Calculations on K₂S₂O₇ [No. 15] with DFT-r2SCAN yield an energy separation between the two highest valence bands of 0.00 eV.
With r2SCAN+rVV10, we obtain for Bi₂FeLa₄ [No. 139] a ΔHf of -0.7 eV/atom.
Calculations on BiRbTe₂ [No. 166] (calculated at 300 K) with r2SCAN+rVV10 yield a lattice contribution to the thermal conductivity of 1.6 W/mK, an isotopically pure κph of 1.6 W/mK, a lattice thermal conductivity κL for 100 nm grains of 1.4 W/mK, a thermal diffusivity of the lattice of 1.5 mm²/s, an isochoric volumetric heat capacity of 1.07 MJ/(m³ K) and a specific-heat-weighted anharmonic phonon linewidth in percent of frequency of 3.1.
With DFT-r2SCAN, we obtain for Sc₄PS₄ [No. 87] a 16 component of the elastic stiffness tensor in Voigt notation of -15.8 GPa.
Calculations on GaFeSc [No. 74] with DFT-r2SCAN yield a number of 4p electrons per gallium atom in filled states of 2.7 and an occupied Ga 4p band centre relative to EF of -3.13 eV.
Calculations on Co₄RhTa [No. 216] with rVV10 yield a near-Fermi-level density of states (DOS, window half-width ≈ 0.4 eV) of 1.382 states/eV per atom, an electron spin polarization in an energy window around EF of -55.60 % and a highest spin magnetic moment among all atomic sites of 1.420 μ_B.
Calculations on P substituting for S (P_S) (site 4 of 5) in Mo₃ZrS₅Te₃ [No. 156] (site fraction 1/20) with HSEsol (remark: doubtful: the run may have ended in a false, metastable or unconverged electronic or spin state) yield a net spin magnetisation per cell of 0.725 μ_B and a highest spin magnetic moment among all atomic sites of 0.168 μ_B.
With r2SCAN with HSE06 band edges, we obtain for C substituting for O (C_O) in 3R-AlCuO₂ a ZPL for capture of a valence-band hole (initial charge state -1) of 1.85 eV, a Franck-Condon shift dFC for capture of a hole by a center of charge -1 of 0.56 eV, a ⟨ħω⟩ (h⁺ capture, initial q = -1) of 67 meV, a lower limit on the Huang–Rhys factor for hole capture by a center of charge -1 of 8.4, a classical NMP hole-capture barrier (initial charge state -1) of 0.74 eV and an emission peak energy for radiative hole capture in charge state -1 of 1.29 eV.
Calculations on La2Pt3Zn2 [Cmcm] with DFT-r2SCAN yield a bandwidth of hyperbolic dispersion of 0.00 eV and an interband ε2 averaged over 800–2500 nm of 40.
With r2SCAN+rVV10, we obtain for C₁₆H₁₀N₄O₂ [No. 2] an average volume per atom of 10 Å3/atom.
Calculations on C₁₈H₁₀CuN₄O₄ [No. 2] with DFT-HSE06 yield a computed monolayer band gap of 3.16 eV.
With DFT-r2SCAN, we obtain for ZnPd₃Y₂Si₄ [No. 115] an ε1 at 633 nm of 0.74 and an imaginary part of the dielectric constant at a wavelength of 633 nm of 12.
With r2SCAN+U, we obtain for FrMnFeF6 [Imma] a T_Curie of 109 K, a TMF of 231 K, a paramagnetic Curie temperature θp of -433 K and a magnon bandwidth of 31 meV.
With DFT-r2SCAN, we obtain for MnLaSbO [No. 129] (remark: without LO-TO splitting) a top zone-centre optical mode of 394 1/cm.
With MACE-MPA-0 (machine-learned potential), we obtain for Al₂LiKSi₂ [No. 99] an average volume per atom of 23 Å3/atom.
Calculations on electrons in Ag3VO4 [I-42m] with r2SCAN with spin–orbit coupling (remark: The undoped crystal's own electrons and holes change the coefficient by 10 μV/K or more up to 10¹⁸ per cm³ at 900 K, and the second set's often at heavier doping and lower temperature too. Those values hang on the gap, and on giving electrons and holes the same relaxation time. r2SCAN usually makes a gap too narrow. HSE06 gives these bands a gap of 1.98 eV) yield a maximum PF/τ at 300 K of 3.4 ×10¹⁰ W/(m K² s), a maximum PF/τ at 600 K of 9.6 ×10¹⁰ W/(m K² s) and a maximum PF/τ at 900 K of 17 ×10¹⁰ W/(m K² s).
With r2SCAN with HSE06 band edges, we obtain for In on Cd's site in Cd2BeO3 [Cmc21] (in the growth that favours it most) (remark: further charges may be stable) a formation energy with the Fermi level at midgap of -1.12 eV.
With DFT-HSE06, we obtain for ordered Cs₀.₆₂₅K₀.₃₇₅Cl [No. 166] a computed smallest valence-to-conduction band separation at the same k-point of 6.15 eV and a computed band gap including spin-orbit coupling of 6.08 eV.
With r2SCAN with spin–orbit coupling, we obtain for holes in the valence band of rhombohedral NaAsF₆ (remark: The holes are so heavy that they may hop rather than move in bands, which the calculation assumes) a Seebeck coefficient (1e+18 cm⁻³ doping, 900 K) of 987 μV K⁻¹, a Seebeck coefficient (1e+19 cm⁻³ doping, 900 K) of 790 μV K⁻¹, a Seebeck coefficient (1e+20 cm⁻³ doping, 900 K) of 592 μV K⁻¹ and a Seebeck coefficient (1e+21 cm⁻³ doping, 900 K) of 393 μV K⁻¹.
Calculations on K2AuTlO [P21/m] with r2SCAN+rVV10 yield a number of 3p electrons per potassium atom in filled states of 5.9, a centre of gravity of the occupied K 3p states with respect to the top of the valence band of -14.10 eV, a number of 5d electrons per gold atom in filled states of 9.8, a centre of gravity of the occupied Au 5d states with respect to the top of the valence band of -3.50 eV, a number of 6s electrons per thallium atom in filled states of 1.5 and a centre of gravity of the occupied Tl 6s states with respect to the top of the valence band of -5.53 eV.
Calculations on Ga₂NaAs₂ [No. 166] with DFT-r2SCAN yield a root-mean-square band velocity at EF of 5.28 10⁵ m/s, a plasma frequency ωp along a of 2.91 eV, a b-axis plasma energy ħω_p of 2.91 eV and a plasma energy along the c direction of 1.16 eV.
Calculations on Bi₃SnAg₄Ba₂ [No. 115] with r2SCAN+rVV10 yield a Ba-5d N(EF) per eV per Ba atom of 0.26, an Ag-4d N(EF) per eV per Ag atom of 0.081, a Sn-5s N(EF) per eV per Sn atom of 0.032, a Sn-5p N(EF) per eV per Sn atom of 0.52, a Bi-6s N(EF) per eV per Bi atom of 0.014 and a Bi-6p N(EF) per eV per Bi atom of 0.53.
Calculations on Al₃GaAs₂PSb [No. 8] with HSE12s yield a computed minimum direct band gap of 1.192 eV.
With DFT-HSE06, we obtain for CuLaBaTe₃(0 0 1) surface [No. 62] (Ba termination above Te, from the bulk band edges) a surface electron affinity χ of 2.2 eV.
With r2SCAN with spin–orbit coupling, we obtain for holes in the valence band of BaS [No. 221] a Seebeck coefficient (1e+18 cm⁻³ doping, 300 K) of 597 μV K⁻¹, a Seebeck coefficient (1e+19 cm⁻³ doping, 300 K) of 400 μV K⁻¹, a Seebeck coefficient (1e+20 cm⁻³ doping, 300 K) of 211 μV K⁻¹ and a Seebeck coefficient (1e+21 cm⁻³ doping, 300 K) of 77 μV K⁻¹.
With HISS, we obtain for Zn₂Cd₃Se₄Te [No. 8] (external pressure of 6 GPa) an average volume per atom of 25 Å3/atom.
With r2SCAN+SOC, we obtain for In4NPAs2 [P3m1] (+3% biaxial strain in the (10-10) plane, other dimensions held) a near-Fermi-level density of states (DOS, window half-width ≈ 0.2 eV) of 0.089 states/eV per atom, a strain energy per atom of 20.51 meV/atom and a ⟨σ∥⟩ (tension positive) of 4.184 GPa.
Calculations on Al₂MgSiN₄ [No. 31] with r2SCAN+rVV10 yield a shear modulus G of 122 GPa and an elastic modulus (E) of 305 GPa.
Calculations on Bi₂V₃P₆O₂₄ [No. 1] with r2SCAN+U shifted to the HSE06 gap yield a computed absorption onset energy minus bandgap of 0.02 eV, an absorption coefficient at 589 nm from direct transitions of 0.00 per μm and a η_max of an ideal 0.5 μm thick solar cell (direct transitions only) of 12.8 %.
Calculations on KNa4H5 [C2/m] with r2SCAN shifted to the HSE06 gap yield a long-wavelength refractive index of 1.64, an ε∞ of 2.70, a refractive index n (λ = 589 nm) of 1.69, a Δn(λ → ∞) of 0.004, a birefringence (λ = 589 nm) of 0.006 and a reciprocal dispersive power of 18.
With r2SCAN+rVV10, we obtain for ordered In₀.₂Al₀.₈As [No. 119] an average volume per atom of 24 Å3/atom.
Calculations on RbYIn2I6 [R3] with SevenNet-0 (machine-learned potential) yield a lowest zone-center optical phonon frequency (negative if imaginary) of 21.44 1/cm.